Simulation summary

BiBr₃ (P6₃/mmc) by r²SCAN+D4 → magnetic moment 0.00 μB per formula unit
SrNiSn₃ (I4mm) by PBEsol → magnetic moment per formula unit 0.00 μB
BaLaNiPO₆ (Cm) by PBEsol (remark: another spin order may be lower) → magnetic moment per formula unit 2.0 μB
Mg₂Ni₄C (I4₁/amd) by PBEsol → total spin moment per formula unit 0.00 μB